Zr6AlSb2 [P-62m] by r²SCAN → absolute value of eQV_zz/h at the antimony nucleus 51.3 MHz, maximum antimony nuclear quadrupole resonance (NQR) frequency 15.4 MHz
Tm2H2BrCl3 [P3m1] by r²SCAN+rVV10 → electron density-of-states effective mass 1.5 m_e, 300 K effective density of conduction-band states NC 4.5e+19 cm^-3, CB1–CB2 separation 0.11 eV, hole effective mass mh* 2.2 m_e, m*_DOS,h 3.8 m_e, Nv at 300 K 1.8e+20 cm^-3
La2TeO5 [P21/c] by r²SCAN → Te-site Vzz -39.9 ×10²¹ V/m², EFG asymmetry parameter η at the Te site 0.22
Zr6SiAs2 [P-62m] by r²SCAN → reflectance (λ = 450 nm) 38 %, reflectance (λ = 550 nm) 62 %, reflectance (λ = 633 nm) 64 %, reflectance (λ = 650 nm) 63 %
BeSe [P63/mmc] by r²SCAN (remark: has imaginary modes) → lowest phonon frequency ω_min (imaginary shown as negative) -226 cm^-1, frequency of the highest phonon mode 514 cm^-1
MgTiSb2O8 [Cmmm], temperature: 300, grain: 20, mass of: Ti, mass: 121.8 by Boltzmann equation in PET-MAD, on a structure that the potential relaxed and DFT didn't, with Ti's mass set to 121.8 → proportion of lattice thermal conductivity due to intermode tunnelling at 300 K (Boltzmann transport, ML interatomic potential, modified mass for one element) 1.78 %, Γ_4ph/Γ_total of heat-carrying modes (300 K, MLIP-based BTE, modified mass for one element) 5.7 %, phonon MFP at 50% κL accumulation at 300 K from the MLIP-based BTE with the atomic mass of one element modified 52.1 nm, phonon BTE thermal conductivity in the a direction at 300 K from an ML potential with a modified mass for one atomic species 12.70 W/m-K, b-axis lattice thermal conductivity κ_lat at 300 K with mass substitution on one element (machine-learned interatomic potential, phonon BTE) 21.32 W/m-K, lattice thermal conductivity along the c axis at 300 K (BTE, machine-learning potential) with the atomic mass of one element changed 22.68 W/m-K
Ru5Al6Ge [Immm] by r²SCAN → plasma energy ħω_p 3.84 eV, root-mean-square Fermi velocity 6.48 ×10⁵ m/s, ρ0λ product 22.6 ×10⁻¹⁶ Ω m², plasma frequency along the direction where it is lowest 3.51 eV, highest plasma frequency ωp in any direction 4.05 eV, figure of merit ρλ along the optimal transport axis 20.2 ×10⁻¹⁶ Ω m²
Ba2Cr2OSe2F2 [I4/mmm] by r²SCAN → paramagnetic Curie temperature θp -535 K, magnon bandwidth 117 meV, highest magnon speed 27 km s⁻¹
VPt [Cmmm] by PBEsol → lowest zone-centre optic mode frequency (negative when imaginary) -79.38 cm^-1
Mg6Pd5Sb [Immm] by r²SCAN → absorption cross section per particle volume (C_abs/V) for a small sphere immersed in water, 400 to 700 nm 22 μm²/μm³, absorption cross section per particle volume (C_abs/V) for a small sphere immersed in water, 700 to 1350 nm 4.4 μm²/μm³
TiTa4Nb [P-3m1] by r²SCAN → spectral width of the hyperbolic regime 0.00 eV, absorptive part ε2 of the interband dielectric function averaged from 800 to 2500 nm 35
LaRhSn3 [P2/m] by r²SCAN → plasma energy ħω_p 3.64 eV, root-mean-square Fermi velocity 5.20 ×10⁵ m/s, ρ0λ product 21.2 ×10⁻¹⁶ Ω m², plasma frequency along the direction where it is lowest 2.62 eV, highest plasma frequency ωp in any direction 4.25 eV, figure of merit ρλ along the optimal transport axis 16.2 ×10⁻¹⁶ Ω m²
TlCoMnS3 [P2_1/m] by r²SCAN → theoretical band gap 0.10 eV
LuIn6GaN8 [P3m1] by PET-OMAD-S (machine-learned potential) → ΔHf -0.23 eV atom⁻¹
Pm-3m MgAu(110) on Cm InGa3N4(010) [wurtzite (11-20)] by r²SCAN+rVV10 (remark: this method failed a lab check: work of separation) → interface separation energy 2.19 J/m^2
NdRuBr [C2/m] by vdW-DF-cx → mass per unit volume 6.56 g cm⁻³, E_hull (compound itself excluded from the hull) 46 meV atom⁻¹, total density of states (TDOS) at EF 0.54 per eV per atom